When B2AsSb [R3m] (at 8 GPa) is calculated with WC, the mean electron effective mass is 0.30 electron masses.

We ran r²SCANh on KAs3O4Cl2 [P1] and found that its calculated band gap is 4.69 eV.

When NbP [No. 187] is calculated with r2SCAN meta-GGA, the lowest optical phonon at the zone centre (negative if imaginary) is 312.5 cm⁻¹.

We ran DFT (PBEsol) on Fe6LiGe4 (0001) [No. 166] (19.1 Å thick film) and found that its density of states within about 0.2 eV of the Fermi level is 0.814 states/eV per atom and its largest spin moment on one atom is 2.005 μB.

When CsCl-type LiHg [Pm-3m] is calculated with DFT (PBEsol), the density of states within about 0.2 eV of the Fermi level is 0.293 states/eV per atom, the mean Fermi velocity is 11.96 10⁵ m/s, the shear modulus (Hill average) is 19.73 GPa, the Young's modulus (Hill average) is 50.70 GPa, the elastic constant C11 is 51.97 GPa and the elastic constant C12 is 33.03 GPa.

When W2TaGeC [No. 63] is calculated with r2SCAN meta-GGA, the volume is 13.8 Å³ per atom.

When Bi3Te2S [No. 164] is calculated with r²SCAN+rVV10, the density is 7.83 g/cm³, the energy above competing phases is 52 meV/atom, the cohesive energy is 2.85 eV/atom and the states at Fermi level is 0.03 per eV per atom. Experiment gives it a density of 8.13 g/cm³ (sulphotsumoite, calculated from cell, X-ray).

When Al11Os2W2 [No. 2] is calculated with r²SCAN, from the Fermi surface, the mean plasma frequency is 1.71 eV.

We ran DFT (PBE) on Y2CdO4 [Fd-3m] and found that its density is 5.33 g/cm³, its energy above competing phases is 56 meV/atom and its cohesive energy is 5.87 eV/atom.

When Sn2Ni2Th [No. 129] is calculated with r2SCAN meta-GGA, the density is 9.90 g/cm³, the energy above competing phases is -7 meV/atom, the cohesive energy is 4.88 eV/atom and the states at Fermi level is 0.45 per eV per atom.

We ran r2SCAN meta-GGA on CuMgSb [No. 216] and found that its electronic permittivity is 13.95.

When AlGaPSb [No. 25] is calculated with PET-OMat-S (machine-learned potential), the volume is 25.2 Å³ per atom.

We ran DFT (PBE) on a 2D sheet of FeCr2InO4Cl4 (remark: not the ground state) and found that its mean distance to the nearest neighbour is 2.152 Å, its height between the outermost atoms is 5.325 Å, its lattice constant a is 3.905 Å, its lattice constant b is 6.675 Å, its mean distance from Cr to its 4 nearest neighbours is 2.035 Å and its mean distance from Fe to its 4 nearest neighbours is 2.034 Å.

When a neutral B vacancy defect in AlB2P3 [No. 36] (72-atom host supercell) is calculated with HSE06 hybrid DFT, the calculated widest gap near the Fermi level is 0.907 eV, the calculated gap between filled and empty levels is 0.000 eV and the largest spin moment on one atom is 0.212 μB.

When AuYO2 [No. 166] is calculated with r2SCAN meta-GGA, the volume is 16.5 Å³ per atom.

We ran DFT (PBEsol) on K2NaAlF6 [Fm-3m] and found that its Poisson's ratio (Hill average) is 0.249, its longitudinal speed of sound in a polycrystal is 5.494 km/s, its transverse speed of sound in a polycrystal is 3.178 km/s and its elastic Debye temperature is 442.4 K.